Computed values

[r²SCAN] LiURuO6 (P-31c, no. 163): energy above hull = 29 meV/atom, cohesive energy = 5.61 eV/atom, density = 7.17 g/cm³, formation energy with spin-orbit coupling = -2.266 eV/atom
[r²SCAN] Sr2Pt4SnAs3 (P-4m2, no. 115): states at the Fermi level = 0.60 per eV per atom